According to r2SCAN, hexagonal CdCN2 [P6_3/mmc, hexagonal] has a magnetic moment per formula unit of 0.00 μB.
At the HSE06 level, orthorhombic MoPb3O6 [Pnma, orthorhombic] shows a magnetic moment per formula unit of 0.00 μB.
According to r2SCAN+rVV10, triclinic NbSe2Cl2 [P-1, triclinic] has a magnetic moment per formula unit of 0.00 μB.
According to r2SCAN, hexagonal NaCsO2 [P6_3/mmc, hexagonal] has a magnetic moment per formula unit of 0.00 μB.
At the r2SCAN level, Ru3Co2 [I4/mmm] (remark: doubtful: it relaxed to a cell whose proportions differ from the given one's by over 8%; another spin order may be lower) shows a magnetic moment per formula unit of 5.21 μB.
At the vdW-DF level, monoclinic Ni8Ir2Fe [C2/m, monoclinic] (remark: another spin order may be lower) shows a magnetic moment per formula unit of 7.44 μB.
According to r2SCAN, tetragonal AlCu8Pt16Lu7 [P4/mmm, tetragonal] has a magnetic moment per formula unit of 0.00 μB.
At the r2SCAN level, tetragonal Al4Co5Ge [P4/mmm, tetragonal] (remark: the magnetic order is undecided) shows a magnetic moment per formula unit of 0.00 μB.
At the HSE06 level, monoclinic V4AlCe2LiO16 [C2/m, monoclinic] shows a magnetic moment per formula unit of 0.00 μB.
At the r2SCAN+rVV10 level, tetragonal ZrLa2N2S2 [I4/mmm, tetragonal] shows a magnetic moment per formula unit of 0.00 μB.
According to r2SCAN+rVV10, hexagonal OsB2 [P6_3/mmc, hexagonal] has a magnetic moment per formula unit of 0.00 μB.
At the HSE06 level, tetragonal Fe11CaO16 [P-4m2, tetragonal] shows a magnetic moment per formula unit of 22.00 μB.
At the r2SCAN level, Ba2AuP [I41/amd] shows a magnetic moment per formula unit of 0.00 μB.
At the r2SCAN+rVV10 level, rhombohedral ZrGe2N4 [R-3m, rhombohedral] shows a magnetic moment per formula unit of 0.00 μB.
According to r2SCAN, hexagonal IrKB [P6_3/mmc, hexagonal] has a magnetic moment per formula unit of 0.00 μB.
At the r2SCAN level, monoclinic Ni4GeSi3 [P2_1/m, monoclinic] shows a magnetic moment per formula unit of 0.00 μB.
At the r2SCAN level, rhombohedral Ti7B4C5 [R-3m, rhombohedral] shows a magnetic moment per formula unit of 0.00 μB.
According to HISS, BaIrSbO6 [P312] (remark: other calculations of this phase find no net moment) has a magnetic moment per formula unit of 2.00 μB.
At the r2SCAN level, triclinic ReLi6O6 [P-1, triclinic] shows a magnetic moment per formula unit of 1.00 μB.
At the r2SCAN level, Sr2RuGaO6 [Fm-3m] (remark: not the ground state) shows a magnetic moment per formula unit of 3.0 μB.
At the r2SCAN level, trigonal MgCu2Te2 [P-3m1, trigonal] shows a magnetic moment per formula unit of 0.00 μB.
At the AM05 level, orthorhombic FeMnP2 [Pmc2_1, orthorhombic] (remark: other calculations of this phase find no net moment) shows a magnetic moment per formula unit of 0.80 μB.
At the N12 level, tetragonal NiEuGe3 [I4mm, tetragonal] (remark: other calculations of this phase find no net moment) shows a magnetic moment per formula unit of 6.78 μB.
At the r2SCAN level, orthorhombic MoSmO3 [Pnma, orthorhombic] (remark: 4f moments left out) shows a magnetic moment per formula unit of 0.00 μB.
According to r2SCAN, CsRbCd2Al2Te6 [C2/c] has a magnetic moment per formula unit of 0.00 μB.
At the PBEsol level, LaCo4Al [Cmmm] (remark: other calculations of this phase find no net moment) shows a magnetic moment per formula unit of 3.91 μB.
At the EV93 level, monoclinic NiCuO2 [C2/m, monoclinic] (remark: other calculations of this phase find no net moment) shows a magnetic moment per formula unit of 1.0 μB.
At the r2SCAN level, orthorhombic IrOsY [Amm2, orthorhombic] shows a magnetic moment per formula unit of 0.00 μB.
At the r2SCAN level, hexagonal BaLiP [P6_3/mmc, hexagonal] shows a magnetic moment per formula unit of 0.00 μB.
At the r2SCAN level, monoclinic KCrSe2O8 [C2/m, monoclinic] shows a magnetic moment per formula unit of 0.00 μB.
According to r2SCAN, tetragonal CuTi5Sb2 [I4/mcm, tetragonal] (remark: the magnetic order is undecided) has a magnetic moment per formula unit of 0.49 μB.
According to PBEsol, tetragonal GaIr2Mn [P4/mmm, tetragonal] (remark: other calculations of this phase find no net moment) has a magnetic moment per formula unit of 4.0 μB.